With DFT-r2SCAN, we obtain for Ga5Au7 [P-1, No. 2] a hull distance of 84 meV atom⁻¹, a cohesive energy per atom of 3.29 eV atom⁻¹, a density of states at the Fermi level of 0.27 per eV per atom, a Sommerfeld constant without mass enhancement of 7.7 mJ/(mol K²), a mass per unit volume of 13.53 g/cm3 and a heat of formation with spin-orbit effects included of -0.113 eV atom⁻¹. With DFT-r2SCAN, we obtain for NaCl3 [Pm-3n, No. 223] a hull distance of 325 meV atom⁻¹, a cohesive energy per atom of 2.02 eV atom⁻¹, a density of states at the Fermi level of 0.36 per eV per atom, a Sommerfeld constant without mass enhancement of 3.36 mJ/(mol K²) and a mass per unit volume of 2.64 g/cm3. With DFT-r2SCAN, we obtain for Ni2Hf3Sc [Pmc2_1, No. 26] a hull distance of 5 meV atom⁻¹, a cohesive energy per atom of 5.75 eV atom⁻¹, a density of states at the Fermi level of 0.50 per eV per atom, a Sommerfeld constant without mass enhancement of 7.02 mJ/(mol K²), a mass per unit volume of 10.59 g/cm3 and a heat of formation with spin-orbit effects included of -0.351 eV atom⁻¹. Calculations on VCr3Ir4 [I4/mmm] with DFT-r2SCAN yield a hull distance of 15 meV atom⁻¹, a cohesive energy per atom of 5.78 eV atom⁻¹, a density of states at the Fermi level of 0.78 per eV per atom, a Sommerfeld constant without mass enhancement of 14.64 mJ/(mol K²), a mass per unit volume of 14.8 g/cm3 and a heat of formation with spin-orbit effects included of -0.325 eV atom⁻¹. Calculations on YRh3 [P63/mmc] with DFT-r2SCAN yield a hull distance of 0.0 meV atom⁻¹, a cohesive energy per atom of 5.71 eV atom⁻¹, a density of states at the Fermi level of 0.81 per eV per atom, a Sommerfeld constant without mass enhancement of 7.64 mJ/(mol K²) and a mass per unit volume of 9.65 g/cm3. Calculations on MgCa5 [Cmmm, No. 65] with DFT-r2SCAN yield a hull distance of 35 meV atom⁻¹, a cohesive energy per atom of 2.02 eV atom⁻¹, a density of states at the Fermi level of 1.07 per eV per atom, a Sommerfeld constant without mass enhancement of 15.12 mJ/(mol K²) and a mass per unit volume of 1.60 g/cm3. With DFT-r2SCAN, we obtain for Al8CuZr2 [P4/mmm, No. 123] a hull distance of 60 meV atom⁻¹, a cohesive energy per atom of 4.38 eV atom⁻¹, a density of states at the Fermi level of 0.37 per eV per atom, a Sommerfeld constant without mass enhancement of 9.7 mJ/(mol K²) and a mass per unit volume of 4.16 g/cm3. Calculations on BaCo2Sn8 [Cccm] with DFT-r2SCAN yield a hull distance of 37 meV atom⁻¹, a cohesive energy per atom of 3.57 eV atom⁻¹, a density of states at the Fermi level of 0.43 per eV per atom, a Sommerfeld constant without mass enhancement of 11.2 mJ/(mol K²), a mass per unit volume of 7.35 g/cm3 and a heat of formation with spin-orbit effects included of -0.152 eV atom⁻¹. Calculations on Pt3CaP [P4/nmm, No. 129] with DFT-r2SCAN yield a hull distance of 0.0 meV atom⁻¹, a cohesive energy per atom of 5.47 eV atom⁻¹, a density of states at the Fermi level of 0.46 per eV per atom, a Sommerfeld constant without mass enhancement of 5.35 mJ/(mol K²), a mass per unit volume of 12.38 g/cm3 and a heat of formation with spin-orbit effects included of -0.928 eV atom⁻¹. Calculations on RuPdSrO6 [P312, No. 149] with DFT-r2SCAN yield a hull distance of 42 meV atom⁻¹, a cohesive energy per atom of 4.58 eV atom⁻¹, a density of states at the Fermi level of 0.32 per eV per atom, a Sommerfeld constant without mass enhancement of 6.75 mJ/(mol K²) and a mass per unit volume of 5.24 g/cm3. With DFT-r2SCAN, we obtain for Ru2SnP [Pmmn] a hull distance of 0.0 meV atom⁻¹, a cohesive energy per atom of 5.26 eV atom⁻¹, a density of states at the Fermi level of 0.51 per eV per atom, a Sommerfeld constant without mass enhancement of 4.84 mJ/(mol K²), a mass per unit volume of 9.05 g/cm3 and a heat of formation with spin-orbit effects included of -0.444 eV atom⁻¹. Calculations on Rh2Mg2B [Cmmm, No. 65] with DFT-r2SCAN yield a hull distance of 0.0 meV atom⁻¹, a cohesive energy per atom of 4.65 eV atom⁻¹, a density of states at the Fermi level of 0.19 per eV per atom, a Sommerfeld constant without mass enhancement of 2.25 mJ/(mol K²) and a mass per unit volume of 6.18 g/cm3.